Simulation summary

## In$_{0.1875}$Al$_{0.75}$Ga$_{0.0625}$N/In$_{0.0625}$Al$_{0.625}$Ga$_{0.3125}$N heterostructure, strained to GaN (0001)
HSE06+SOC results
remark: this method failed a lab check: barrier for holes
hole barrier from the first layer into the second: 0.010 eV